Computed values

Calculations on KBa2As5 (Cmc2_1) with r2SCAN+rVV10 yield a crystallographic density D_x of 4.78 g/cm3, a signed distance to the hull of all other phases (positive above) of -9 meV per atom and a crystal binding energy relative to isolated atoms of 3.49 eV atom⁻¹.
With DFT-r2SCAN, we obtain for CaAg2Si (Cmcm) a crystallographic density D_x of 5.87 g/cm3, a crystal binding energy relative to isolated atoms of 3.35 eV atom⁻¹ and an electronic DOS g(E_F) of 0.449 per eV per atom.
With DFT-r2SCAN, we obtain for CaTeO4 (Pbcn) a crystallographic density D_x of 4.63 g/cm3, a signed distance to the hull of all other phases (positive above) of -49 meV per atom and a crystal binding energy relative to isolated atoms of 4.58 eV atom⁻¹.
With r2SCAN+rVV10, we obtain for Y0.9Hf0.1Ox glass (remark: a learned potential made the glass) a mass density ρ_m of 5.53 g/cm3.